Q: What does DFT (r2SCAN) give for Tm$_6$PuO$_{12}$ (R$\bar{3}$, no. 148)?
A: The site-projected moment m(Pu), neglecting 4f moments is 2.05 μ_B.